Calculated properties

With r²SCAN, we obtain for Sr₃CaIr₂O₉ in P2₁/c (T/K = 300) a κ_ph of 2.8 W m⁻¹ K⁻¹, an isotope-pure lattice thermal conductivity (LTC) of 2.8 W m⁻¹ K⁻¹, a phonon thermal conductivity κ_ph in grains of size 100 nm of 2.0 W m⁻¹ K⁻¹, a thermal diffusivity α (lattice only) of 1.1 mm²/s, a C_V per unit volume of 2.55 MJ/(m³ K) and a heat-capacity-weighted anharmonic linewidth (% of frequency) of 2.5.